First-principles data

Formula, Symmetry, Method, Remark, Result
Zr4Ag3Au, P4mm, DFT-r2SCAN, -, unit cell volume 159.6 Å³; number of formula units Z 1
CaZnSn2O6, R3, DFT-r2SCAN, -, "unit cell volume (hexagonal axes, 30 atoms) 370.8 Å³"
Ge1 O8 Si1 Sn2, "Pmmm, #47", MACE-MPA-0 (machine-learned potential), -, unit cell volume 129.8 Å³; number of atoms in the cell 12
Au4 Li1 Pd2, "Immm, #71", DFT-HSE06, -, unit cell volume (14 atoms) 226.7 Å³
stannite-type Ag2ZnSnS4, -, r2SCAN+rVV10, -, unit cell volume 361.1 Å³; number of atoms in the cell 16; volume per atom 22.57 Å³
Ca2 F2 Fe1 O2, "I4/mmm, #139", DFT-PBEsol, doubtful, unit cell volume 170.8 Å³; number of atoms in the cell 14
Ga1 In3 Pt4 Sr2, "P-4m2, #115", DFT-r2SCAN, -, unit cell volume 227.0 Å³; number of formula units Z 1
C3 Ca3 Cl2, "C2/m, #12", r2SCAN+rVV10, -, unit cell volume (16 atoms) 298.6 Å³
SrSn3, Pm-3m, DFT-PBE, -, unit cell volume 115.8 Å³; number of formula units Z 1
C1 La1 S1, "C2/m, #12", DFT (LDA), -, unit cell volume 251.0 Å³; number of atoms in the cell 12
rhombohedral Sb, -, DFT-PBE, -, "unit cell volume (hexagonal axes, 6 atoms) 190.6 Å³; volume per atom 31.77 Å³"
Ga3 In1 Se3 Te1, "P3m1, #156", PET-OMat-S+D3(BJ) (machine-learned potential), -, unit cell volume 215.6 Å³; number of atoms in the cell 8